{"compound": "bilayer MoCl3", "method": "r2SCAN+rVV10", "interlayer separation energy [J/m2]": 0.219, "shear stiffness Ks [GPa/nm]": 11.4, "interlayer gap d_gap (nucleus to nucleus) [Å]": 2.66}
{"compound": "IrGe4 (10-10) (P3121) grown on Pt2Si (100) (I4/mmm)", "method": "r2SCAN+rVV10", "work of interfacial separation [J/m2]": 2.56, "smallest cross-interface atomic separation [Å]": 2.44, "V_CPD [eV]": -0.583}
{"compound": "SrCaSi (100) (Pnma) grown on ScN (100) (Fm-3m)", "method": "r2SCAN+rVV10", "work of interfacial separation [J/m2]": 0.65, "smallest cross-interface atomic separation [Å]": 2.58, "interfacial dipole [eV]": -0.87}
{"compound": "NbN (10-10) (P-6m2) grown on SrMg (100) (Pm-3m), coincidence cell 3", "method": "r2SCAN+rVV10", "work of interfacial separation [J/m2]": 1.87, "smallest cross-interface atomic separation [Å]": 2.73, "V_CPD [eV]": 2.68}